Computed values

When O3-cobalt(IV) oxide is calculated with r²SCAN+D3(BJ), the volume of the conventional unit cell (hexagonal axes, 9 atoms) is 88.06 Å³.

When SrCuS₂O₆ (P2₁) is calculated with r²SCAN, the cell volume V (Z = 8) is 1085 Å³.

We ran HSE06 on SrMg₂Sb₂ (I4/mmm) and found that its volume of the unit cell is 293.1 Å³ and its number of atoms in the cell is 10.

When Sc₂SnN (P6₃/mmc) is calculated with PET-MAD-S 1.6 (machine-learned potential), the cell volume V is 133.3 Å³ and the number of atoms in the cell is 8.

We ran optB88-vdW on Al₂GaN₃ (R3) and found that its volume of the unit cell (hexagonal axes) is 396.7 Å³ and its number of atoms in the cell is 36.

When Hg₂AgAlS₄ (I-42m) is calculated with LDA, the conventional cell volume is 356.8 Å³ and the number of formula units Z is 2.

We ran LDA on YPt₃B₂ (P6/mmm) and found that its cell volume V is 81.08 Å³ and its number of formula units Z is 1.

When AsTeS (C2/m) is calculated with PBEsol, the conventional cell volume (Z = 4) is 331.5 Å³ and the volume per atom is 27.63 Å³.

We ran r²SCAN on Co₂ZrIn (Fm-3m) and found that its unit cell volume (Z = 4) is 249.9 Å³.

We ran MACE-MPA-0 (machine-learned potential) on Pt5Ni3 (Cmm2) and found that its conventional cell volume is 226.2 Å³, its number of formula units Z is 2 and its volume per atom is 14.14 Å³.

We ran OFR2 on α-magnesium dihydride (P4₂/mnm) and found that its cell volume V is 59.16 Å³ and its number of formula units Z is 2.

When diamond-cubic germanium (Fd-3m) is calculated with PBE, the volume of the unit cell is 192.5 Å³ and the number of atoms in the cell is 8.

We ran HSE06 on Si₇C (Pmm2) and found that its conventional cell volume (Z = 1) is 137.6 Å³.

We ran PBEsol on Ni₃Au (I4/mmm) and found that its unit cell volume is 193.0 Å³ and its number of atoms in the cell is 16.

When AgInSnSe₄ (Imma) is calculated with HSE06, the volume of the conventional unit cell (28 atoms) is 730.8 Å³.

When HfGeSi₂O₈ (P2₁) is calculated with r²SCAN, the volume of the unit cell (Z = 2) is 423.8 Å³.

When KAgO (F-43m) is calculated with PBE, the volume of the conventional unit cell (Z = 4) is 231.2 Å³.

We ran LDA on MoAs (molybdenum monoarsenide) (I4₁md) and found that its unit cell volume (8 atoms) is 125.5 Å³ and its volume per atom is 15.69 Å³.

We ran PBEsol on FeB-type zirconium monosilicide and found that its cell volume V (Z = 4) is 138.5 Å³.

We ran r²SCAN on Zr₈Pb₃C₇ (P-3m1) and found that its unit-cell volume (18 atoms) is 294.8 Å³ and its volume per atom is 16.38 Å³.

We ran r²SCAN+U on Ni₂HfO₄ (P4/nmm) and found that its volume of the unit cell is 137.9 Å³ and its number of formula units Z is 2.

When HfMo₂ (Fd-3m) is calculated with r²SCAN, the volume of the conventional unit cell is 430.6 Å³ and the number of formula units Z is 8.

We ran HSE12 on LiCu2SbS4 (I-42m) and found that its unit cell volume is 325.8 Å³ and its number of formula units Z is 2.

We ran PET-OMat-S (machine-learned potential) on KNaSnPbBr6 (R3) and found that its volume of the unit cell (hexagonal axes, 30 atoms) is 1107 Å³.

We ran r²SCAN on LaZn₂AsN (Cmcm) and found that its volume of the unit cell is 342.0 Å³, its number of atoms in the cell is 20 and its volume per atom is 17.10 Å³.

When ScAg₂Au (Pmmn) is calculated with r²SCAN, the cell volume V (Z = 2) is 144.0 Å³.

When TaRh₂Al (P4/mmm) is calculated with HSEsol, the cell volume V (Z = 1) is 56.04 Å³ and the volume per atom is 14.01 Å³.

We ran PBE on Ni₆Sn₂BiSb (Pmm2) and found that its cell volume V is 162.6 Å³, its number of atoms in the cell is 10 and its volume per atom is 16.26 Å³.

When HfPtPd₂ (I4/mmm) is calculated with SOGGA, the volume of the unit cell is 123.9 Å³, the number of formula units Z is 2 and the volume per atom is 15.49 Å³.

We ran r²SCAN on ScYN₂ (Pmmn) and found that its unit cell volume (Z = 2) is 104.7 Å³.

We ran PBEsol on Cu₄S₂SeTe (P3m1) and found that its unit-cell volume is 153.4 Å³, its number of atoms in the cell is 8 and its volume per atom is 19.18 Å³.

We ran r²SCAN on Sc5GaSb3 (Pnma) and found that its cell volume V (36 atoms) is 824.8 Å³.